Computed values

VCuCd2 in P4/mmm was studied in r2SCAN (remark: not the ground state), where its net magnetic moment equals 2.86 μB per formula unit.
Within r2SCAN, A15 Nb3Au is found to have a net magnetic moment of 0.7 μB per formula unit.
ilmenite-type NaNbO3 in R-3 was studied in r2SCANh, where its net magnetic moment equals 0.00 μB per formula unit.
TiOBr2 in Imm2 was studied in r2SCAN+rVV10, where its net magnetic moment equals 0.00 μB per formula unit.